Calculated properties

Al3VO6 in C2 was studied in HSE06, where its bulk modulus K at the HSE06 level equals 250 GPa, its elastic shear modulus μ at the HSE06 level equals 144 GPa and its Young's modulus E from the HSE06 hybrid functional equals 361 GPa.
W11O4N16 in Cm was studied in HSE06, where its bulk modulus K at the HSE06 level equals 272 GPa, its elastic shear modulus μ at the HSE06 level equals 187 GPa, its Young's modulus E from the HSE06 hybrid functional equals 456 GPa and its acoustic impedance equals 79.3 MRayl.